Q: What does r2SCAN+rVV10 give for Rb3H2I3 (space group P-1)?
A: The average Bader charge of Rb is 0.83 e, the average Bader charge of H is -0.02 e and the average Bader charge of I is -0.81 e.

Q: What does r2SCAN give for Y₂Ir₁₂Si₇ (space group P3̄)?
A: The average Bader charge of Y is 1.84 e, the average Bader charge of Ir is -1.13 e and the average Bader charge of Si is 1.41 e.

Q: What does r2SCAN+U give for Ag2CuNpO6 (space group C2/m)?
A: The average Bader charge of Ag is 0.82 e, the average Bader charge of Cu is 1.24 e, the average Bader charge of Np is 2.90 e and the average Bader charge of O is -0.96 e.

Q: What does r2SCAN give for Sc₄Ru₂Zn (space group R3̄m)?
A: The average Bader charge of Sc is 1.41 e, the average Bader charge of Ru is -2.41 e and the average Bader charge of Zn is -0.80 e.

Task: estimate the r2SCAN result for Sr2CuZnO2Se2 (space group P3m1).
Answer: average Bader charge of Sr 1.56 e, average Bader charge of Cu 0.64 e, average Bader charge of Zn 0.93 e, average Bader charge of O -1.38 e and average Bader charge of Se -0.97 e

Q: What does r2SCAN+U give for KNiIrF₆ (space group Imma)?
A: The average Bader charge of K is 0.94 e, the average Bader charge of Ni is 1.50 e, the average Bader charge of Ir is 1.73 e and the average Bader charge of F is -0.69 e.

Task: estimate the r2SCAN result for Fe2CoRh (space group P4/mmm).
Answer: average Bader charge of Fe 0.48 e, average Bader charge of Co -0.13 e and average Bader charge of Rh -0.83 e

Task: estimate the r2SCAN result for Nb₃Co₃C (space group Fd3̄m).
Answer: average Bader charge of Nb 1.16 e, average Bader charge of Co -0.51 e and average Bader charge of C -1.96 e